Q: What does r2SCAN+rVV10 with dielectric-dependent hybrid r2SCAN band edges give for a CuInSe₂ (101)/AgAlSe₂ (101) heterostructure (remark: not checked against measurements)?
A: The valence offset (film less substrate) is 0.98 eV and the conduction offset (film less substrate) is -1.03 eV.

Q: What does r2SCAN+rVV10 with HSE06 band edges give for a tetragonal PbTiO₃ (100)/Bi₂GeTe₄ (0001) heterostructure?
A: The valence offset (film less substrate) is -0.74 eV.

Q: What does r2SCAN+rVV10 with HSE06 band edges give for a ZnSnAs₂ (100)/CuBr (100) heterostructure, lattice match 2 (remark: not checked against measurements)?
A: The valence offset (film less substrate) is 1.11 eV and the conduction offset (film less substrate) is -0.43 eV.

Q: What does r2SCAN+rVV10 with HSE06 band edges give for a HfSe₂ (0001)/Cs₂PbCl₆ (111) heterostructure?
A: The valence offset (film less substrate) is 2.08 eV and the conduction offset (film less substrate) is 0.659 eV.

Task: estimate the r2SCAN+rVV10 with HSE06 band edges result for P42/mnm GeO2(100) on I4/mmm SnF4(001).
Answer: valence offset (film less substrate) 2.86 eV and conduction offset (film less substrate) 1.07 eV

Q: What does r2SCAN+rVV10 with HSE06 band edges give for R-3 CaPdF6(01-12) on R-3 CaPtF6(01-12)?
A: The valence offset (film less substrate) is -1.16 eV and the conduction offset (film less substrate) is -1.37 eV.

Task: estimate the r2SCAN+rVV10 with HSE06 band edges result for a hexagonal CdSe (112̄0)/PtS (112) heterostructure.
Answer: valence offset (film less substrate) -0.424 eV and conduction offset (film less substrate) -0.533 eV

Q: What does r2SCAN+rVV10 with HSE06 band edges give for a Cu₂CdSiTe₄ (001)/SrTiO₃ (100) heterostructure?
A: The valence offset (film less substrate) is 1.75 eV and the conduction offset (film less substrate) is -0.444 eV.

Task: estimate the r2SCAN+rVV10 with HSE06 band edges result for a Zr₃N₄ (100)/BaAu₂O₄ (100) heterostructure.
Answer: valence offset (film less substrate) 1.56 eV and conduction offset (film less substrate) 0.51 eV

Task: estimate the r2SCAN+rVV10 with HSE06 band edges result for a SrCO₃ (001)/Al₄C₃ (0001) heterostructure.
Answer: valence offset (film less substrate) -3.21 eV and conduction offset (film less substrate) 1.05 eV

Q: What does r2SCAN+rVV10 with HSE06 band edges give for a Si (100)/SnS₂ (0001) heterostructure, lattice match 2?
A: The valence offset (film less substrate) is 0.704 eV and the conduction offset (film less substrate) is -0.463 eV.

Task: estimate the r2SCAN+rVV10 with HSE06 band edges result for a Sb₂Se₃ (100)/cubic La₂O₃ (110) heterostructure.
Answer: valence offset (film less substrate) 1.61 eV and conduction offset (film less substrate) -1.96 eV